Computed values

P2Te3O11 [P21/c, #14] by DFT-HSE06 -> computed Eg 4.87 eV
a-Zr30.8Y3O66.2 by r2SCAN+rVV10 (remark: a learned potential made the glass) -> harmonic specific heat at 100 K 0.174 J/(g K), harmonic specific heat at 150 K 0.278 J/(g K), harmonic specific heat at 200 K 0.359 J/(g K), harmonic specific heat at 250 K 0.417 J/(g K), harmonic specific heat at 300 K 0.459 J/(g K), harmonic specific heat at 400 K 0.512 J/(g K)
CoSb2-type iridium pernitride, holes by HSE06+SOC -> maximum S²σ/τ at 300 K 22 ×10¹⁰ W/(m K² s), maximum S²σ/τ at 600 K 59 ×10¹⁰ W/(m K² s), maximum S²σ/τ at 900 K 97 ×10¹⁰ W/(m K² s)
Sc2Au4Cd3 [P-3m1, #164] by DFT-HSE06 -> formation energy per atom -0.52 eV per atom
Sr2Mg2As3 [C2/m, #12] by r2SCAN+rVV10 -> energy offset between the first and second valence bands 0.40 eV
VPd2Pt [P4/mmm, #123], ε_biax = -2.4% in the (100) plane by DFT (LDA) -> DOS near EF (about ±0.2 eV) 1.035 states/eV per atom, Fermi velocity averaged over the Fermi surface 2.444 10⁵ m/s, spin polarisation near the Fermi level 83.76 %, largest atomic spin magnetic moment 1.154 Bohr magnetons, ΔE vs. the undeformed cell 18.23 meV/atom, mean in-plane stress σ∥ (positive = tensile) -8.999 GPa
NdCo2Si2 [I4/mmm, #139] by DFT-r2SCAN -> σ_abs/V for a small spherical nanoparticle in water at λ = 400–700 nm 16 μm²/μm³, σ_abs/V for a small spherical nanoparticle in water at λ = 700–1350 nm 8.1 μm²/μm³
Y2Fe3Al [R-3m, #166] by DFT-r2SCAN -> C11 176 GPa, C12 49.8 GPa, C13 41.5 GPa, C33 149 GPa, C44 48.2 GPa, C14 -1.2 GPa
Mo2WIn3O12 [C2/m, #12], lattice parameters set to Mo2WAl3O12 values by DFT (LDA) -> DOS near EF (about ±0.4 eV) 0.207 states/eV per atom
V3Mn2Rh [P4/mmm, #123] by DFT-r2SCAN -> volume 13.5 Å³/atom
Mg2ZnO3 [P-3m1, #164] by r2SCAN+rVV10 -> formation energy per atom -2.55 eV per atom
Sr2InTaO6 [I4/m, #87], V(In) center, under the most favorable growth conditions for the defect by r2SCAN with HSE06 band edges (remark: The perfect crystal gains by a distortion that a defect or a carrier set off in another calculation, so it is probably unstable at 0 K, and these numbers are for the undistorted form) -> formation energy ΔEf with the Fermi level at the center of the bandgap 0.26 eV
GaSbP (P content 62.2%) [F-43m, #216], random alloy by DFT-HSE06 -> bandgap Eg (VBM → CB at L) 1.61 eV, conduction band edge near k = (0.85, 0, 0) relative to the VBM 1.66 eV, conduction band edge near k = (0.35, 0.35, 0.35) relative to the VBM 1.76 eV
CrIr2 [Pnma, #62] by DFT-r2SCAN (remark: The state that began with all its spins parallel has moments of quite other sizes, and lies 108 meV per spin above this order in r2SCAN, which is far less than in the model. So its spins don't follow the model, and none of these values can be relied on) -> mean combined spin moment of each Cr atom and the polarization it induces 1.24 Bohr magnetons
C9H7FN2O [P212121, #19] by r2SCAN+rVV10 -> volume 9.2 Å³/atom
calcium azide [Fddd, #70], temperature: 300 by DFT-HSE06 -> κL,c (300 K, BTE, HSE06) 1.46 W/(m·K)